First-principles data

HSE06 run on Sc2FeRuIn2 (space group Amm2) (remark: without LO-TO splitting) finished: highest-frequency Γ mode without LO–TO splitting = 292 cm^-1
optB86b-vdW run on pyrochlore yttrium dititanate (remark: without LO-TO splitting) finished: highest-frequency Γ mode without LO–TO splitting = 767 cm^-1